When AuIn3P2Te2 [P-4m2] is calculated with PET-MAD-S 1.6 (machine-learned potential), the volume of the conventional unit cell (Z = 1) is 234.2 Å³.

When tetragonal In3 Na1 Sb2 Te2 [P4̄m2, #115] is calculated with optB86b-vdW, the unit cell volume is 297.1 Å³, the number of formula units Z is 1 and the volume per atom is 37.14 Å³.

We ran PET-OMat-S (machine-learned potential) on trigonal C1 Si1 Sn1 Zr1 [P3m1, #156] (remark: doubtful: the cell's symmetry or starting geometry may have kept it from a lower structure) and found that its volume of the conventional unit cell (4 atoms) is 76.88 Å³.

When orthorhombic Bi1 In2 S4 [Imma, #74] is calculated with r2SCAN+rVV10, the unit cell volume (Z = 4) is 717.1 Å³.

When Na3Ag3Sb2 [R-3m] is calculated with MS2, the unit cell volume (hexagonal axes, Z = 3) is 601.3 Å³.

We ran r2SCAN on hexagonal Pd1 Pr1 Sb1 [P6₃mc, #186] and found that its volume of the unit cell is 148.2 Å³ and its number of atoms in the cell is 6.

We ran r2SCAN on monoclinic Cu2 Na3 O12 P3 [C2/c, #15] and found that its unit cell volume is 920.8 Å³ and its number of atoms in the cell is 80.

When tetragonal Al1 Cl4 In1 [I4₁/a, #88] is calculated with HSE06+D3, the unit-cell volume (24 atoms) is 732.2 Å³.

When NbMo3Al4 [Pm] is calculated with HSE06, the unit-cell volume (8 atoms) is 123.3 Å³ and the volume per atom is 15.42 Å³.

We ran PBEsol on tetragonal Au2 Sb1 Sr2 [P4/mbm, #127] and found that its unit cell volume (Z = 2) is 266.3 Å³ and its volume per atom is 26.63 Å³.

We ran PBEsol+D3(BJ) on cubic CsPbBr₃ [Pm3̄m, #221] and found that its cell volume V is 197.2 Å³ and its number of formula units Z is 1.

We ran PBE on tetragonal Ge1 O8 Zr3 [I4̄2m, #121] and found that its volume of the unit cell (24 atoms) is 269.8 Å³.

When rhombohedral Au1 Rh2 Sc4 [R3̄m, #166] is calculated with r2SCAN, the unit-cell volume (hexagonal axes) is 404.2 Å³ and the number of atoms in the cell is 21.

When triclinic As4 B2 Ga1 In1 [P1, #1] is calculated with SevenNet-0+D3(BJ) (machine-learned potential), the volume of the unit cell is 439.0 Å³ and the number of atoms in the cell is 24.

When monoclinic Br2 F1 Rb1 Sn1 [Cm, #8] is calculated with HSE06, the volume of the unit cell is 352.2 Å³ and the number of formula units Z is 2.

We ran r2SCAN+rVV10 on orthorhombic Cl1 Cs1 O1 Rb2 [Amm2, #38] and found that its cell volume V (20 atoms) is 641.6 Å³.